First-principles data

With DFT-PBEsol, we obtain for ruthenium(IV) sulfide (RuS2) (P42/mnm, #136) a unit cell volume (6 atoms) of 101.4 Å³.

Calculations on Ir4Si3As (Pm, #6) with DFT-r2SCAN yield a unit cell volume (Z = 1) of 117.5 Å³.

With DFT-r2SCAN, we obtain for Zn4SSe3 (P3m1) a unit cell volume of 175.6 Å³ and a number of atoms in the cell of 8.

Calculations on Ti4ReCo (Cmmm) with HISS+SOC yield a unit cell volume (Z = 2) of 178.3 Å³.